According to r2SCAN meta-GGA, BaIr2Sb2 in P21/m, no. 11 has a Fermi-level DOS including spin-orbit effects of 0.49 per eV per atom.
According to r2SCAN meta-GGA, Dy2SnS5 in Pbam, no. 55 (T = 300 K) has a lattice thermal conductivity of 3.6 W/m·K, an isotopically pure κ_ph of 3.6 W/m·K, a lattice thermal conductivity at a grain size of 100 nm of 2.4 W/m·K, a lattice thermal diffusivity of 2.0 mm²/s, an isochoric volumetric heat capacity of 1.83 MJ/(m³ K) and a heat-capacity-weighted anharmonic phonon linewidth as a percentage of frequency of 1.9.
According to r2SCAN meta-GGA, LuYO3 in C2 has a bulk-to-shear modulus ratio of 2.23, a longitudinal wave speed c_L of 5.90 km s⁻¹, a transverse speed of sound of 3.12 km s⁻¹, a v_m of 3.49 km s⁻¹, a Debye temperature θ_D of 427 K and a κ_ph,min of 1.1 W/m·K.
According to MS-B86bl, Fe4NiGa2 in R-3m (-0.75% biaxial strain in the (0001) plane) has an average DOS within approximately ±0.2 eV of the Fermi level of 0.494 states/eV per atom, a DOS spin polarization near E_F of 0.39 % and a largest local spin magnetic moment μ_spin of 2.327 μ_B.
At the r2SCAN meta-GGA level, YAm4O9 in Imm2, no. 44 shows a plasma energy ħω_p of 1.15 eV, an rms electron group velocity at E_F of 1.10 ×10⁵ m/s, an interconnect figure of merit ρλ of 46.5 ×10⁻¹⁶ Ω m², a minimum plasma energy ħω_p of 0.48 eV, a maximum plasma frequency of 1.77 eV and an electrical resistivity times electron mean free path (ρ·λ) for transport along the best axis of 20.7 ×10⁻¹⁶ Ω m².
At the r2SCAN meta-GGA level, Ni3Pd3S8 in R-3m, no. 166 shows a Bader partial charge averaged over Ni sites of 0.73 e, a Bader partial charge averaged over Pd sites of 0.40 e and a Bader partial charge averaged over S sites of -0.42 e.
According to r2SCAN meta-GGA, YBiPuO2 in I4mm has an oxygen electric field gradient (V_zz) of -0.58 ×10²¹ V/m², a η of the EFG at O of 0.69, an absolute value of the nuclear quadrupole coupling constant of oxygen of 0.361 MHz and a highest O NQR frequency of 0.101 MHz.
At the r2SCAN meta-GGA level, Ti6Be23 in Fm-3m, no. 225 shows a reflectance at a wavelength of 450 nm of 56 %, a reflectance at a wavelength of 550 nm of 53 %, a reflectance at a wavelength of 633 nm of 55 % and a reflectance at a wavelength of 650 nm of 55 %.
According to r2SCAN+rVV10, InSbTe3 in Pnma, no. 62 has an absolute value of the nuclear quadrupole coupling constant of antimony of 226 MHz and a highest Sb NQR frequency of 67.7 MHz.
According to BLYP, IrAgTe4 in P2/m, no. 10 (at p = 1 GPa) has a mean atomic volume of 29.6 Å3/atom.
At the r2SCAN meta-GGA level, Co2Al3 in P-3m1, no. 164 (at the lattice parameters of Co2Ga3) shows an average nearest-neighbor distance of 2.404 Å and an average distance from the Al site to its first coordination shell of 2.595 Å.
According to r2SCAN meta-GGA, ilmenite-type KSbO3 (temperature: 300) has a maximum directional lattice thermal conductivity at 300 K from the Boltzmann transport equation with r2SCAN of 8.19 W/m·K, an average LTC at 300 K excluding isotope scattering, from r2SCAN Boltzmann transport calculations of 6.40 W/m·K, a 4-phonon to total scattering rate ratio for heat-carrying modes (phonon BTE, r2SCAN, 300 K) of 5.3 %, a κ-weighted median phonon MFP (r2SCAN, BTE, 300 K) of 38.5 nm, a lattice thermal conductivity along the a axis at 300 K from the Boltzmann transport equation with r2SCAN of 8.19 W/m·K and a BTE-calculated b-direction phonon thermal conductivity κ_ph at 300 K in r2SCAN of 8.19 W/m·K.
According to r2SCAN+U+rVV10, InCrBr6 in C2 has a hole effective mass at 3° from [101] of 1.4 m_0, a hole effective mass along the b axis of 3.4 m_0 and a hole effective mass at 3° from [10−1] of 8.7 m_0.
At the r2SCAN meta-GGA level, Eu5(BO3)3F in Pnma, no. 62 shows a m_e* (DOS) of 0.43 m_0, a CB effective density of states at 300 K of 7e+18 cm⁻³, an E(next same-spin CB) − E(lowest CB) of 0.40 eV, an opposite-spin CB edge relative to the overall CB minimum of 0.31 eV, a hole DOS effective mass of 30 m_0 and a hole effective density of states (Nv) at 300 K of 4.1e+21 cm⁻³.
At the PET-OMAD-S (machine-learned potential) level, ScNaTe2 in P-421m, no. 113 (remark: without LO-TO splitting) shows a maximum zone-center phonon frequency (no LO-TO splitting) of 260 cm⁻¹.
At the r2SCAN meta-GGA level, YCo2Ga3 in P6/mmm, no. 191 shows a position of the reflectivity dip of 490 nm and a reflectance at the dip minimum of 36 %.
At the r2SCAN meta-GGA level, LaO2 in I4/mmm shows a formation energy from the elements of -2.60 eV per atom.
At the HSE06 hybrid DFT level, Na2AgPdO4 in P2/m, no. 10 shows a calculated E_gap of 1.85 eV.
According to r2SCAN meta-GGA, HoCuAl in P-62m, no. 189 (remark: metallic, and in good metals electrons carry most of the heat) has a bulk-to-shear modulus ratio of 2.01, a longitudinal wave speed c_L of 4.47 km s⁻¹, a transverse speed of sound of 2.45 km s⁻¹, a v_m of 2.73 km s⁻¹, a Debye temperature θ_D of 307 K and a κ_ph,min of 0.74 W/m·K.
According to MACE-MPA-0 (machine-learned potential), TaNb2W4Ti in R-3m, no. 166 has a minimum optical phonon frequency ω_min at the Γ point (imaginary modes negative) of 111.0 cm⁻¹.
At the HSE06 hybrid DFT level, a Cu atom occupying a Mg lattice site (Cu_Mg) in Li4Ca2MgSi2N6 in C2/m, no. 12 shows a (1+/0) CTL above the VBM of 0.82 eV, a (1+/0) CTL below the CBM of 3.77 eV, a (0/1-) CTL above the VBM of 2.38 eV and a (0/1-) CTL below the CBM of 2.21 eV.
According to r2SCAN meta-GGA, Hf2MoPt in P4/mmm, no. 123 has a Fermi-level DOS including spin-orbit effects of 0.64 per eV per atom.
According to r2SCAN meta-GGA, ZrNiCd in Cmcm, no. 63 has a plasma energy ħω_p of 4.06 eV, an rms electron group velocity at E_F of 5.36 ×10⁵ m/s, an interconnect figure of merit ρλ of 16.5 ×10⁻¹⁶ Ω m², a minimum plasma energy ħω_p of 1.93 eV, a maximum plasma frequency of 5.05 eV and an electrical resistivity times electron mean free path (ρ·λ) for transport along the best axis of 11.0 ×10⁻¹⁶ Ω m².
At the r2SCAN50 level, InAl2BN4 in P-42m, no. 111 (at p = 10 GPa) shows a calculated E_gap of 6.54 eV.